DFT results

MACE-MPA-0 (machine-learned potential) gives PbAg2SiSe2Te2 in C2 a volume of the conventional unit cell (Z = 2) of 459.2 Å³.